Calculated properties

| Crystal | Symmetry | Functional | Remark | Result |
|---|---|---|---|---|
| Ti-Ir-Al compound Ti6Ir7Al16 | Fm-3m | optB88-vdW | doubtful: it includes the strain energy of another functional's geometry | ΔHf -0.8 eV/atom |
| c-BN(001) contacted by MoB | - | r2SCAN | - | interface energy 5.42 J/m^2 |
| Co2Pd8Pt | C2/m | r2SCAN | - | atomic volume 14 Å³ per atom |
| colquiriite-type LiCaCrF6 | - | r2SCAN+U and HSE06 | - | total (electronic + ionic) dielectric constant 6 |